Calculated properties

compound	space group	system	method	remark	result
BiNiRhO6	P42nm	-	r2SCAN+U and PBEsol+U	-	maximum thickness-shear-mode (TSM) coupling coefficient k² 1.7 %; largest effective transverse piezoelectric coefficient of a clamped film 0.96 C/m²; largest piezoelectric energy harvesting (PEH) figure of merit 3.0 GPa
W3Ta13	Amm2, orthorhombic	-	r²SCAN	-	bare conduction-electron plasma energy Ep 7.33 eV; lowest principal unscreened plasma frequency 7.23 eV; lowest plasmon energy ħω_pl 22.79 eV; plasmonic figure of merit −ε′/ε″ at 633 nm 0.03; solar absorptance at zero transmittance 34 %; fraction of daylight transmitted by a 10-nm-thick film 32 %
Cu2Mg(PO4)2	P1	-	a test of r2SCAN+U's magnetic order (no splitting calculated)	not an altermagnet	average altermagnetic spin splitting (HSE06) 0.000 eV
RhMg4Sc5	P4/mmm, tetragonal	-	r²SCAN	-	real dielectric function ε1(633 nm) -3.6; Im(ε) at 633 nm 13
Cm2CF2	P-3m1, trigonal	-	HSE06	-	calculated bandgap energy 1.69 eV
C22H14Br2F4N6O2Zn	C2, monoclinic	-	r2SCAN + SOC	-	valence-band spin-splitting energy 6 meV; conduction-band spin splitting Δc 0.00 meV
Y2TeS	R3m, rhombohedral	-	r²SCAN	-	Debye temperature from elastic constants 333.9 K
Cu4Sc3Si2	P-62m, hexagonal	-	r2SCAN+SOC	-	E_form -0.56 eV atom⁻¹
Nb5B6	Cmmm, orthorhombic	-	r²SCAN	-	E_form -0.85 eV atom⁻¹
Zn0.625Mg0.375O/ZnO interface grown on GaN(0001)	-	-	HSE06 + SOC	-	conduction band offset of the second layer with respect to the first layer -0.508 eV; calculated bandgap of the first layer 3.33 eV; calculated bandgap of the second layer 2.46 eV
SnIn6Ag	P-1, triclinic	-	r²SCAN	-	elastic modulus c44 14.0 GPa; elastic modulus c55 2.9 GPa; elastic modulus c66 7.3 GPa; elastic modulus c14 -0.9 GPa; elastic modulus c15 2.2 GPa; elastic modulus c16 2.2 GPa
MgZr3N4	I4/mmm	-	HSE06	-	DOS within ~0.4 eV of EF 0.182 states/eV per atom
rutile magnesium fluoride	-	-	r²SCAN	-	specific heat cv at 298 K 0.965 J g⁻¹ K⁻¹
Pd2RbF5	Imma, orthorhombic	-	r²SCAN	-	minimum palladium–fluorine bond distance d_min 1.97 Å; minimum rubidium–fluorine bond distance d_min 2.90 Å
zinc-blende GaAs	F-43m	B on Ga's site next to B on Ga's site	HSE06	-	E_bind (energy released on pairing) for p-type limit, EF = Ev -0.15 eV; E_bind (energy released on pairing) for EF = Ev + Eg/2 -0.15 eV; E_bind (energy released on pairing) for n-type limit, EF = Ec -0.15 eV; E_bind (energy released on pairing) for neutral defects -0.15 eV
Fe8W3Hf	P3m1, trigonal	-	r²SCAN	-	volume per atom 13.3 Å³ per atom